Computed values

According to r²SCAN, Sr$_{2}$ZnTe$_{2}$F$_{2}$ [P$\bar{4}$m2, tetragonal] (biaxial ε$_{∥}$ = +1.2%, (100) plane) has a lattice parameter c of 9.453 Å, a crystal density of 5.183 g/cc, a ⟨d$_{NN}$⟩ of 2.577 Å, a smallest first-neighbour distance of tellurium of 2.670 Å, a maximum distance from Te to its first-shell neighbors of 2.686 Å and a strain perpendicular to the (100) plane of -0.632 %. At the HSE06 level, Cs$_{2}$InCl$_{5}$ [P4/mmm, tetragonal] (+1% uniaxial strain parallel to [100]) shows a lattice parameter c of 5.201 Å, a crystal density of 3.077 g/cc, a ⟨d$_{NN}$⟩ of 2.818 Å, a smallest first-neighbour distance of indium of 2.490 Å, a maximum distance from In to its first-shell neighbors of 2.601 Å and a mean transverse normal strain of -0.094 %. At the r²SCAN+rVV10 level, Si2Te3 [P-31m] (remark: doubtful: two programs disagree under rev-vdW-DF2) shows a lattice parameter c of 7.085 Å. According to r²SCAN, HfTiZr4Si4 [P4/m] (remark: doubtful) has a lattice parameter c of 3.730 Å.